Computed values

crystal, symmetry, theory, calculated least direct gap [eV]
calcium tetraboride (CaB₄), "Pnma, No. 62", HSE, 0.98
Ag₅Pd₂F₁₂, "P-1, No. 2", HSE, 1.82